- KLaO2 (10-14) [R-3m]/ScAlN2 (010) [Pmc21] [wurtzite (10-10)] interface: r2SCAN+rVV10 work of separation W_sep 1.18 J m⁻², shortest distance across the interface 2.13 Å, interfacial dipole -1.82 eV
- palladium (001)–quartz-structured silica (0001) interface: r2SCAN+rVV10 (remark: this method failed a lab check: a work of adhesion's change between two substrates) work of separation W_sep 0.41 J m⁻², adhesion energy Wad (capped at twice the metal's surface energy) 0.41 J m⁻², contact angle 143 degrees
- Pm-3m YMg(110) on R-3m Bi2Te3(0001): r2SCAN+rVV10 (remark: this method failed a lab check: work of separation) work of separation W_sep 1.68 J m⁻²
- Fm-3m Ar(110) on P42/mnm MgF2(110): r2SCAN+rVV10 work of separation W_sep 0.0809 J m⁻², shortest distance across the interface 3.22 Å, interfacial dipole -0.0863 eV
- Pb(111) on Nb2C(01−11) (anti-CdI2 structure): r2SCAN+rVV10 work of separation W_sep 1.85 J m⁻², adhesion energy Wad (capped at twice the metal's surface energy) 0.93 J m⁻², contact angle 0 degrees, metal–substrate distance 2.41 Å
- osmium (0001)–ditungsten carbide (111) interface: r2SCAN+rVV10 work of separation W_sep 4.29 J m⁻², adhesion energy Wad (capped at twice the metal's surface energy) 4.29 J m⁻², contact angle 79.8 degrees, metal–substrate distance 1.82 Å
- bilayer ZrTe: r2SCAN+rVV10 (remark: this method failed a lab check: work of separation) ideal work of separation 0.489 J m⁻²
- Al5C3N (0001) [P63/mmc]/Ba2NF (10-14) [R-3m] interface: r2SCAN+rVV10 work of separation W_sep 1.01 J m⁻², shortest distance across the interface 1.88 Å, interfacial dipole 2.00 eV